monoclinic intermetallic Pd2Pt3Cu2 in C2/m by DFT-r2SCAN => energy above the convex hull 61 meV per atom, cohesive energy (E_coh) 4.78 eV per atom, density of states at the Fermi level 0.96 per eV per atom, unrenormalised electronic heat capacity coefficient 15.82 mJ/(mol K²), mass per unit volume 15.37 g/cm³, heat of formation with spin-orbit effects included -0.065 eV per atom
tetragonal ClPrTe in P4/nmm by r2SCAN+rVV10 => heat capacity at constant volume (50 K) 30.3 J/(mol K), heat capacity at constant volume (100 K) 55.2 J/(mol K), heat capacity at constant volume (200 K) 68.7 J/(mol K), heat capacity at constant volume (298 K) 72.0 J/(mol K), heat capacity at constant volume (600 K) 74.1 J/(mol K), heat capacity at constant volume (1000 K) 74.7 J/(mol K)
LuNi2O4 in Fd-3m by r2SCAN+U => energy above the convex hull 154 meV per atom, density of states at the Fermi level 0.49 per eV per atom, unrenormalised electronic heat capacity coefficient 8.12 mJ/(mol K²), mass per unit volume 7.45 g/cm³
La2Ir in Pnma by DFT-r2SCAN => energy above the convex hull 0.0 meV per atom, cohesive energy (E_coh) 5.68 eV per atom, density of states at the Fermi level 0.72 per eV per atom, unrenormalised electronic heat capacity coefficient 5.13 mJ/(mol K²), mass per unit volume 7.70 g/cm³, heat of formation with spin-orbit effects included -0.657 eV per atom
Mo5Nb3 in P4/mmm by PBEsol+DMFT => Sommerfeld parameter γ 9.912 mJ/(mol K²)
Mg2IrPd in Fm-3m by DFT-r2SCAN => energy above the convex hull 39 meV per atom, cohesive energy (E_coh) 4.19 eV per atom, density of states at the Fermi level 0.35 per eV per atom, unrenormalised electronic heat capacity coefficient 3.32 mJ/(mol K²), mass per unit volume 9.56 g/cm³, heat of formation with spin-orbit effects included -0.506 eV per atom
CoPtSe4 in P2/m by PBEsol+DMFT => Sommerfeld parameter γ 4.326 mJ/(mol K²)
orthorhombic intermetallic La5Cu6 in Cmmm by r2SCAN+DMFT at 600 K with a fixed double counting => spectral weight on magnetic ions normalised to the total at the poorer edge of the DMFT energy gap, assigned 0 if there is no gap or a broad band sets it 0.00 %, electronic heat capacity coefficient by DMFT 25.0 mJ/(mol K²)